First-principles data

Pd2Au3Ag (space group C2/m, monoclinic) was studied in EAM (force field), where its unit cell volume equals 193.5 Å³ and its number of formula units Z equals 2.
PbPtCl6 (space group R-3m, rhombohedral) was studied in SevenNet-l3i5 (machine-learned potential) (remark: doubtful: it relaxed to a cell whose proportions differ from the given one's by over 8%), where its unit cell volume (hexagonal axes) equals 762.0 Å³ and its number of formula units Z equals 3.
RbCd3(CO3)4 (space group R32, rhombohedral) was studied in DFT (r2SCAN), where its unit cell volume (hexagonal axes, 60 atoms) equals 781.8 Å³ and its volume per atom equals 13.03 Å³.
Within rev-vdW-DF2, VSn2SSe5 (space group P3m1, trigonal) is found to have a unit cell volume (9 atoms) of 212.5 Å³.